Holes in monoclinic GeP (space group C2/m) was studied in HSE06 + spin-orbit coupling, where its peak relaxation-time-normalized power factor at 300 K equals 7.1 ×10¹⁰ W/(m K² s), its peak relaxation-time-normalized power factor at 600 K equals 16 ×10¹⁰ W/(m K² s) and its peak relaxation-time-normalized power factor at 900 K equals 24 ×10¹⁰ W/(m K² s).